Simulation summary

With revPBE, we obtain for ordered Hf₀.₅Ti₀.₅N (space group P4/mmm, #123) (remark: doubtful: it includes the strain energy of another functional's geometry) an energy of mixing from TiN and HfN in the Fm-3m structure of 22.21 meV/atom.